DFT results

Task: estimate the DFT-r2SCAN result for tetragonal WCrO6 (space group P4/nmm).
Answer: cell volume 224.3 Å³ and number of atoms in the cell 16

Task: estimate the MACE-MPA-0 (machine-learned potential) result for tetragonal RbZn4As3 (space group P4/mmm).
Answer: cell volume 187.9 Å³ and number of atoms in the cell 8